rhombohedral Sm by GGA-PBE -> volume of the conventional unit cell (hexagonal axes) 305.6 Å³, number of atoms in the cell 9